First-principles data

Within r2SCAN, CaCuO5As (P212121, #19) is found to have a first-neighbor distance r(As–O) of 1.67 angstrom, a first-neighbor distance r(Cu–O) of 1.81 angstrom and a first-neighbor distance r(Ca–O) of 2.38 angstrom.
Y8ON (C2) (+3% biaxial strain in the (010) plane) was studied in revTPSS, where its density of states N(E) averaged over approximately EF ± 0.2 eV equals 1.445 states/eV per atom.
Sn4OSe3 (Pmn21, #31) was studied in r2SCAN with spin–orbit coupling, where its spin-splitting energy ΔE (VB) equals 0.00 meV, its spin-orbit-induced spin splitting in the conduction band equals 16 meV and its CB spin-splitting coefficient α equals 0.16 eV Å.
Within r2SCAN, NiIr8 (I4/mmm) is found to have a vF,rms of 0.44 ×10⁶ m/s, a logarithmic average phonon frequency ω_log of 17 meV, a coupling-weighted RMS phonon energy of 18 meV, a λ⟨ω²⟩ of 150 meV², a phonon energy at 50% of the integrated e-ph coupling strength λ of 17 meV and a phonon cutoff energy of 26 meV.
Within r2SCAN, HPTeO5 (P-1) is found to have a cell volume per atom of 13 Å3/atom.
Within r2SCAN+rVV10, potassium yttrium tin bromide (KYSnBr6) (P-31c, #163) is found to have a mean K Bader volume of 22.2 Å^3, a mean Y Bader volume of 14.8 Å^3, a mean Sn Bader volume of 23.4 Å^3 and a mean Br Bader volume of 42.8 Å^3.
H in an interstitial position in ordered In1.5Ga0.5O3 (Ia-3, #206) (under the most favorable growth conditions for the defect) was studied in r2SCAN with HSE06 band edges, where its ΔEf(q = +1) with the Fermi energy at the VBM equals -1.76 eV and its ΔEf(q = 0) with the Fermi energy at the VBM equals 0.97 eV.
Within r2SCAN, La6Si7Br3 (Pmmn, #59) is found to have a C44 of 31.6 GPa, a C55 of 32.5 GPa and a C66 of 48.2 GPa.
Ag4SbSe5 (I4/m, #87) was studied in r2SCAN, where its total DOS at the Fermi energy calculated with SOC equals 0.49 per eV per atom.
Na2PdH2 (I4/mmm) was studied in r2SCAN+rVV10, where its cell volume per atom equals 14 Å3/atom.
intermetallic Li3AuTl2 (P4/mmm, #123) was studied in r2SCAN, where its magnetic moment per atom equals 0.0 μB/atom.
zinc chromium nitride (Zn3CrN4) (Pmn21, #31) was studied in r2SCAN, where its C11 equals 260 GPa, its C12 equals 128 GPa, its C13 equals 111 GPa, its C22 equals 262 GPa, its C23 equals 109 GPa and its C33 equals 308 GPa.
Within r2SCAN, potassium calcium chloride (K2CaCl4) (C2/m, #12) is found to have a min. optical phonon freq. at Γ (imag. as negative) of 69.99 cm⁻¹, an ε∞ (isotropic average) of 2.470 and a static refractive index n(0) averaged over directions of 1.572.
lanthanum gallium germanide (La2Ga3Ge2) (C2/m, #12) was studied in r2SCAN, where its C44 equals 38.7 GPa, its C55 equals 26.3 GPa, its C66 equals 62.3 GPa, its C15 equals -13.2 GPa, its C25 equals 1.6 GPa and its C35 equals -5.7 GPa.
Sr2SiH8 (C2/m) was studied in r2SCAN, where its cell volume per atom equals 13 Å3/atom.
SbS (P-3m1) was studied in r2SCAN+rVV10, where its ΔEf equals -0.2 eV/atom.